Computed values

bismuth scandium aluminum oxide Bi2ScAlO6 (space group R3) by MS1 → volume of the conventional unit cell (hexagonal axes, Z = 3) 377.0 Å³
pretulite (ScPO4) by r²SCAN+D4 → unit cell volume 249.6 Å³, number of formula units Z 4
MgCdSb2 (space group P21/c) by r²SCAN+rVV10 → volume of the conventional unit cell 456.3 Å³, number of formula units Z 4
As3Cl14Br (space group I4/m) by r2SCAN → unit cell volume 997.7 Å³, number of formula units Z 2
ScGaN2 (space group R-3m) by MACE-MPA-0 (machine-learned potential) → unit cell volume (hexagonal axes) 126.5 Å³, number of formula units Z 3
Mg2CaBa2As2F4 (space group I4/mmm) by r2SCAN → unit-cell volume 450.8 Å³, number of formula units Z 2, volume per atom 20.49 Å³
ordered Hf0.5Zr0.5O2 (space group P-4m2) by PBEsol → volume of the unit cell 65.64 Å³, number of atoms in the cell 6, volume per atom 10.94 Å³
bcc Li by PBE → conventional cell volume 40.63 Å³, number of atoms in the cell 2
magnesium nickel antimonide Mg4Ni5Sb4 (space group R3m) by r2SCAN → volume of the unit cell (hexagonal axes) 665.7 Å³, number of formula units Z 3
iridium silicide Ir7Si17 (space group Fm-3m) by r2SCAN → cell volume 1482 Å³, number of atoms in the cell 96
InHg3Br3Cl3 (space group R-3) by r²SCAN+rVV10 → unit cell volume (hexagonal axes) 1808 Å³, number of formula units Z 6, volume per atom 30.13 Å³
Ce-Zr compound CeZr (space group R-3m) by PBE → unit cell volume (hexagonal axes, 6 atoms) 152.6 Å³, volume per atom 25.43 Å³
ZrCl2 (space group Fmm2) by optB88-vdW → cell volume V (12 atoms) 261.1 Å³, volume per atom 21.76 Å³
GaBeZn2NaSe5 (space group P212121) by r2SCAN → unit cell volume (Z = 4) 869.6 Å³
CsLaP4O12 (space group P21) by revTPSS → volume of the conventional unit cell (Z = 2) 604.4 Å³, volume per atom 16.79 Å³
Al2GeSb2 (space group P3m1) by r²SCAN+rVV10 → unit cell volume (Z = 16) 2234 Å³
lutetium thorium oxide Lu2Th2O7 (space group Fd-3m) by r2SCAN → unit-cell volume 1271 Å³, number of atoms in the cell 88
GaF3 (space group R-3c) by PBE0 → volume of the conventional unit cell (hexagonal axes) 292.6 Å³, number of formula units Z 6
AlZnAsSe (space group Pmn21) by r²SCAN+rVV10 → unit cell volume 180.4 Å³, number of formula units Z 2
Mg-Sc-Au compound MgScAu (space group P-62m) by r2SCAN → cell volume V 180.8 Å³, number of formula units Z 3, volume per atom 20.09 Å³
calcium silver oxide Ca2AgO3 (space group Aem2) by r2SCAN → volume of the conventional unit cell (Z = 8) 650.9 Å³, volume per atom 13.56 Å³
rubidium sodium cadmium telluride RbNaCdTe2 (space group Cccm) by PBEsol → unit cell volume 694.4 Å³, number of atoms in the cell 20
TiSi3C4 (space group P-4m2) by LDA → volume of the conventional unit cell (Z = 1) 85.98 Å³
In4B2P3Sb3 (space group P3m1) by PET-OMAD-S (machine-learned potential) → cell volume 288.6 Å³, number of atoms in the cell 12
ThSbAs (space group P4/nmm) by PBE → unit cell volume (Z = 2) 160.2 Å³
V2CN (space group P-6m2) by PET-OMat-S (machine-learned potential) → volume of the unit cell (Z = 1) 41.68 Å³, volume per atom 10.42 Å³
LuZrSb (space group I4/mmm) by r2SCAN → unit-cell volume 292.3 Å³, number of atoms in the cell 12
lead tin sulfide PbSnS2 (space group Amm2) by LDA → cell volume (Z = 2) 186.5 Å³
iron cobalt beryllium phosphide FeCoBeP (space group P4/nmm) by PBE → cell volume V 74.24 Å³, number of formula units Z 2, volume per atom 9.280 Å³
silver plutonium oxide Ag2PuO4 (space group Cmmm) by r²SCAN+U → cell volume V 258.2 Å³, number of formula units Z 2
Ba-Sr-Au compound BaSr2Au4 (space group I-42d) by r2SCAN → volume of the unit cell 830.5 Å³, number of atoms in the cell 28
K2PbCu(NO2)6 (space group Fmmm) by r²SCAN+U → volume of the conventional unit cell (Z = 4) 1209 Å³